compound & symmetry & method & result \\
\hline
NiGe & #12 & HSE06 & unit-cell volume 210.7 Å³; number of atoms in the cell 16 \\
InSiSe$_{3}$ & #148 & r²SCAN+rVV10 & unit-cell volume (hexagonal axes, Z = 6) 748.8 Å³; volume per atom 24.96 Å³ \\
Ge$_{7}$Si$_{3}$ & #160 & HSEsol & unit-cell volume (hexagonal axes) 645.4 Å³; number of atoms in the cell 30 \\
Li$_{3}$(CO$_{3}$)(OH) & #2 & HSE06+D3 & unit-cell volume (Z = 2) 153.9 Å³; volume per atom 8.550 Å³ \\
MgSiTe3 & R3m, no. 160 & rVV10 & unit-cell volume (hexagonal axes) 426.8 Å³; number of atoms in the cell 15 \\
Ga$_{2}$AlNAs$_{2}$ & #156 & vdW-DF2 & unit-cell volume 252.9 Å³; number of formula units Z 2 \\
Lu$_{2}$CN$_{2}$O$_{2}$ & #194 & SevenNet-l3i5 (machine-learned potential) & unit-cell volume 184.3 Å³; number of formula units Z 2; volume per atom 13.17 Å³ \\
In$_{4}$AlN$_{3}$Sb$_{2}$ & #8 & PBEsol & unit-cell volume 392.1 Å³; number of formula units Z 2 \\
Ba$_{4}$CuAuBi$_{2}$ & #123 & LDA+U & unit-cell volume (8 atoms) 264.4 Å³ \\
YCuS$_{2}$ & #12 & r²SCAN & unit-cell volume (16 atoms) 328.3 Å³ \\
GeBi$_{2}$Te$_{4}$ & #160 & LDA & unit-cell volume (hexagonal axes) 650.9 Å³; number of formula units Z 3 \\
hcp Lu & - & PBE & unit-cell volume 58.33 Å³; number of atoms in the cell 2 \\
Zn$_{2}$SiO$_{4}$ & #36 & SevenNet-0+D3(BJ) (machine-learned potential) & unit-cell volume (Z = 4) 254.5 Å³ \\
CuBr & P63/mmc & SevenNet-0 (machine-learned potential) & unit-cell volume 93.12 Å³; number of atoms in the cell 4 \\
InBAs$_{2}$ & #160 & PET-OMAD-S (machine-learned potential) & unit-cell volume (hexagonal axes) 244.1 Å³; number of atoms in the cell 12 \\
Mn3SiSe5 & Pmn21 & r²SCAN+rVV10 & unit-cell volume 1576 Å³; number of atoms in the cell 72 \\
Ca$_{3}$LaFe$_{4}$C$_{4}$ & #107 & HSE06 & unit-cell volume 392.9 Å³; number of atoms in the cell 24 \\
Hf$_{2}$Zr$_{2}$CN$_{3}$ & #12 & MACE-MPA-0 (machine-learned potential) & unit-cell volume (Z = 2) 194.3 Å³ \\
Zn4STe3 & Amm2 & r²SCAN & unit-cell volume (16 atoms) 419.2 Å³ \\
Y$_{7}$Sc$_{4}$AlN$_{12}$ & #8 & r²SCANh & unit-cell volume (48 atoms) 633.6 Å³ \\
BaMg$_{8}$Zn$_{4}$ & #139 & r²SCAN & unit-cell volume (26 atoms) 554.3 Å³ \\
TaIr$_{2}$ & #65 & PET-OMat-S (machine-learned potential) & unit-cell volume (12 atoms) 186.2 Å³ \\
Cr$_{5}$B$_{2}$ & #59 & r²SCAN & unit-cell volume (Z = 4) 284.5 Å³ \\
MnFe2Pt4Ni5 & P4mm & PBEsol & unit-cell volume (12 atoms) 149.5 Å³ \\
WMoO$_{6}$ & #129 & r²SCAN+U & unit-cell volume 224.8 Å³; number of formula units Z 2 \\
face-centered cubic Pd & - & r²SCAN+SOC & unit-cell volume 59.82 Å³; number of atoms in the cell 4 \\
MgY2Se4 & Fd-3m & PBE & unit-cell volume 1590 Å³; number of atoms in the cell 56 \\
Ag2SiTe3 & Cc & r²SCAN & unit-cell volume (24 atoms) 729.6 Å³ \\
RaTi$_{4}$O$_{3}$N$_{3}$ & #139 & r²SCAN & unit-cell volume (44 atoms) 525.8 Å³ \\
NiNb$_{2}$O$_{6}$ & #60 & r²SCAN & unit-cell volume 400.3 Å³; number of formula units Z 4; volume per atom 11.12 Å³ \\
Sc2BC2 & I4/mmm & r²SCAN & unit-cell volume 118.7 Å³; number of formula units Z 2 \\
baghdadite (Ca$_{3}$ZrSi$_{2}$O$_{9}$) & - & RPBE & unit-cell volume (60 atoms) 831.6 Å³ \\